crystal, symmetry, functional, remark, Pugh ratio (K/G), v_l [km/s], shear-wave speed c_s [km/s], average acoustic velocity [km/s], Debye temperature T_D [K], glass limit of κ_lat [W/mK]
orthorhombic ScVNi₂Sn₂, "Pmn2₁, no. 31", r²SCAN, -, 1.84, 5.50, 3.09, 3.44, 394, 0.96
orthorhombic CoPO₄, "Cmcm, no. 63", r2SCAN+U, -, 1.41, 7.05, 4.25, 4.70, 637, 1.8
monoclinic La₆CoPd₂, "P2₁/c, no. 14", r²SCAN, "metallic, and in good metals electrons carry most of the heat", 2.93, 2.70, 1.31, 1.47, 140, 0.30
cubic Ba₂FeRuO₆, "Fm3̄m, no. 225", r2SCAN+U, -, 1.81, 6.43, 3.63, 4.04, 512, 1.4
tetragonal Sc₅SiTe₄, "I4/m, no. 87", r²SCAN, "metallic, and in good metals electrons carry most of the heat", 1.68, 4.73, 2.73, 3.03, 310, 0.67
rhombohedral Hf₂MnCo₃, "R3̄m, no. 166", r²SCAN, "metallic, and in good metals electrons carry most of the heat", 2.07, 4.79, 2.60, 2.90, 358, 0.95
monoclinic C₈H₁₄CuN₄O₆, "P2₁, no. 4", r2SCAN+rVV10, -, 2.63, 4.15, 2.08, 2.34, 343, 1.1
tetragonal MoPd₂Pt, "I4/mmm, no. 139", r²SCAN, "metallic, and in good metals electrons carry most of the heat", 2.38, 5.27, 2.73, 3.06, 370, 0.99